Computed values

Crystal & Space group & System & Method & Remark & Result \\
\hline
monoclinic Cl$_2$Hg$_3$O$_2$ & P2$_1$/c & holes in the valence band & HSE06 + spin-orbit coupling & - & maximum power factor per unit relaxation time (PF/τ) at 300 K 16 ×10¹⁰ W/(m K² s); maximum power factor per unit relaxation time (PF/τ) at 600 K 32 ×10¹⁰ W/(m K² s); maximum power factor per unit relaxation time (PF/τ) at 900 K 37 ×10¹⁰ W/(m K² s) \\
hexagonal Cs$_2$Ni$_3$S$_4$ & P6$_3$/mmc & holes in the valence band & r2SCAN + spin-orbit coupling & The undoped crystal's own electrons and holes change the coefficient by 10 μV/K or more up to 10¹⁹ per cm³ at 900 K, and the second set's often at heavier doping and lower temperature too. Those values, of which some even have their sign reversed, hang on the gap, and on giving electrons and holes the same relaxation time. r2SCAN usually makes a gap too narrow & maximum power factor per unit relaxation time (PF/τ) at 300 K 10 ×10¹⁰ W/(m K² s); maximum power factor per unit relaxation time (PF/τ) at 600 K 10 ×10¹⁰ W/(m K² s); maximum power factor per unit relaxation time (PF/τ) at 900 K 9.0 ×10¹⁰ W/(m K² s) \\
tetragonal BBa$_2$N$_3$Sr & P4/mmm & electrons as charge carriers & HSE06 + spin-orbit coupling & - & max. power factor/τ (Seebeck magnitude ≥ 100 μV/K, T = 300 K) 3.5 ×10¹⁰ W/(m K² s); max. power factor/τ (Seebeck magnitude ≥ 100 μV/K, T = 600 K) 10 ×10¹⁰ W/(m K² s) \\
monoclinic BiSeTe & C2/m & holes in the valence band & HSE06 + spin-orbit coupling & - & maximum power factor per unit relaxation time (PF/τ) at 300 K 15 ×10¹⁰ W/(m K² s); maximum power factor per unit relaxation time (PF/τ) at 600 K 37 ×10¹⁰ W/(m K² s); maximum power factor per unit relaxation time (PF/τ) at 900 K 58 ×10¹⁰ W/(m K² s) \\
Si2(CN2)N2 & Aea2 & holes & r2SCAN + spin-orbit coupling & - & maximum power factor per unit relaxation time (PF/τ) at 300 K 16 ×10¹⁰ W/(m K² s); maximum power factor per unit relaxation time (PF/τ) at 600 K 27 ×10¹⁰ W/(m K² s); maximum power factor per unit relaxation time (PF/τ) at 900 K 31 ×10¹⁰ W/(m K² s) \\
rhombohedral Bi$_3$LaMg$_3$ & R-3 & holes in the valence band & HSE06 + spin-orbit coupling & - & maximum power factor per unit relaxation time (PF/τ) at 300 K 4.4 ×10¹⁰ W/(m K² s); maximum power factor per unit relaxation time (PF/τ) at 600 K 11 ×10¹⁰ W/(m K² s); maximum power factor per unit relaxation time (PF/τ) at 900 K 20 ×10¹⁰ W/(m K² s) \\
tetragonal GeMg$_2$P$_4$Sn & I-4 & holes in the valence band & HSE06 + spin-orbit coupling & - & maximum power factor per unit relaxation time (PF/τ) at 300 K 15 ×10¹⁰ W/(m K² s); maximum power factor per unit relaxation time (PF/τ) at 600 K 43 ×10¹⁰ W/(m K² s); maximum power factor per unit relaxation time (PF/τ) at 900 K 68 ×10¹⁰ W/(m K² s) \\
palladinite (OPd) & - & electrons as charge carriers & r2SCAN + spin-orbit coupling & The undoped crystal's own electrons and holes change the coefficient by 10 μV/K or more up to 10²¹ per cm³ at 300 K, up to 10²¹ at 600 K and up to 10²¹ at 900 K, and the second set's often at heavier doping and lower temperature too. Those values, of which some even have their sign reversed, hang on the overlap, and on giving electrons and holes the same relaxation time. r2SCAN can close a real gap & maximum power factor per unit relaxation time (PF/τ) at 300 K 3.4 ×10¹⁰ W/(m K² s); maximum power factor per unit relaxation time (PF/τ) at 600 K 2.2 ×10¹⁰ W/(m K² s); maximum power factor per unit relaxation time (PF/τ) at 900 K 0.92 ×10¹⁰ W/(m K² s) \\
hexagonal As$_4$Ca$_3$P$_2$Sr$_3$ & P-62m & holes in the valence band & r2SCAN + spin-orbit coupling & The undoped crystal's own electrons and holes change the coefficient by 10 μV/K or more up to 10¹⁹ per cm³ at 600 K and up to 10²⁰ at 900 K, and the second set's often at heavier doping and lower temperature too. Those values, of which some even have their sign reversed, hang on the gap, and on giving electrons and holes the same relaxation time. r2SCAN usually makes a gap too narrow. HSE06 gives these bands a gap of 0.65 eV & max. power factor/τ (Seebeck magnitude ≥ 100 μV/K, T = 300 K) 3.6 ×10¹⁰ W/(m K² s) \\
rhombohedral Ga$_3$O$_7$P & R3m & holes in the valence band & HSE06 + spin-orbit coupling & - & maximum power factor per unit relaxation time (PF/τ) at 300 K 25 ×10¹⁰ W/(m K² s); maximum power factor per unit relaxation time (PF/τ) at 600 K 39 ×10¹⁰ W/(m K² s); maximum power factor per unit relaxation time (PF/τ) at 900 K 40 ×10¹⁰ W/(m K² s) \\
orthorhombic BaCaSi & Pnma & electrons as charge carriers & r2SCAN + spin-orbit coupling & The undoped crystal's own electrons and holes change the coefficient by 10 μV/K or more up to 10¹⁸ per cm³ at 600 K and up to 10¹⁹ at 900 K, and the second set's often at heavier doping and lower temperature too. Those values hang on the gap, and on giving electrons and holes the same relaxation time. r2SCAN usually makes a gap too narrow. HSE06 gives these bands a gap of 0.68 eV & maximum power factor per unit relaxation time (PF/τ) at 300 K 2.5 ×10¹⁰ W/(m K² s); maximum power factor per unit relaxation time (PF/τ) at 900 K 17 ×10¹⁰ W/(m K² s) \\
monoclinic CCl$_2$N$_2$Sr$_2$ & C2/m & electrons as charge carriers & r2SCAN + spin-orbit coupling & - & maximum power factor per unit relaxation time (PF/τ) at 300 K 11 ×10¹⁰ W/(m K² s); maximum power factor per unit relaxation time (PF/τ) at 600 K 24 ×10¹⁰ W/(m K² s); maximum power factor per unit relaxation time (PF/τ) at 900 K 35 ×10¹⁰ W/(m K² s) \\